DFT results

HSE run on C₁₀H₈Cu₃I₃N₂S (space group No. 2) finished: calculated least direct gap = 2.17 eV, calculated band gap with spin-orbit coupling = 2.03 eV, calculated least direct gap with spin-orbit coupling = 2.09 eV
r²SCAN run on filled skutterudite EuRu₄P₁₂ finished: mean Bader charge (Eu) = 1.52 e, mean Bader charge (Ru) = 0.06 e, mean Bader charge (P) = -0.15 e
r2SCAN+rVV10 run on Ba₈As₅Cl (space group No. 82) finished: field gradient Vzz (Cl) = 0.51 ×10²¹ V/m², field gradient's asymmetry (Cl) = 0.00, quadrupole coupling size (Cl) = 1.00 MHz, highest NQR line (Cl) = 0.500 MHz
GGA-PBEsol run on RbAuS₂ (space group No. 47) finished: lowest optical phonon at the zone centre (negative if imaginary) = 61.50 cm⁻¹
HSE run on Sr₃Al₂SbO₉ (space group No. 164) finished: sizes of the largest moments within atomic spheres (O) = 0.26 μB
r²SCAN run on Ba₃MgPtO₆ (space group No. 167) finished: rms displacement along one axis at 0 K (Ba) = 0.035 Å, rms displacement along one axis at 0 K (Mg) = 0.052 Å, rms displacement along one axis at 0 K (Pt) = 0.026 Å, rms displacement along one axis at 0 K (O) = 0.058 Å
r2SCAN + spin-orbit coupling run on Mn₃Fe₂RhAs₃ (space group No. 38) finished: spin magnetisation = 1.35 T
PET-OMat-S+D3(BJ) (machine-learned potential) run on Ga₂Te₅ (space group No. 36), two-dimensional (2D) nanosheet, 1-layer slab finished: cleavage energy = 0.36 J/m²
r²SCAN run on Ni₃IrCu₂ (space group No. 70) finished: volume = 11.5 Å³ per atom
r2SCAN+U run on TlMn(BO₃)₂ (space group No. 2) finished: mean spins with what they induce (Mn) = 4 μB
r2SCAN+rVV10 run on GeBPO5 (space group P-1) finished: magnetic moment = 0.00 μB per atom
r2SCAN+rVV10 run on film of fcc Au(111) on tetragonal Ca₂ZnN₂(110), fit 2 (remark: this method failed a lab check: work of separation) finished: work of separation = 1.28 J/m²